{"compound": "tetragonal O6Sc2Sr3", "space_group": "I4/mmm, no. 139", "method": "PBEsol", "conventional cell volume (Z = 2) [Å³]": 326.2, "volume per atom [Å³]": 14.83}
{"compound": "C15 Ir2Y", "method": "PET-MAD (a learned potential that was trained on r2SCAN), at its own relaxed structure and not DFT's", "cell volume (Z = 8) [Å³]": 430.6}
{"compound": "Ru5Pt2", "space_group": "Immm", "method": "PET-MAD-S 1.6 (machine-learned potential)", "unit cell volume (Z = 2) [Å³]": 196.5}
{"compound": "rhombohedral I2La2Sb", "space_group": "R-3m, no. 166", "method": "r2SCAN+D3", "unit cell volume (hexagonal axes, Z = 3) [Å³]": 589.4}